Computed values

TiB (Cmcm) by DFT-r2SCAN => unit-cell volume (8 atoms) 84.64 Å³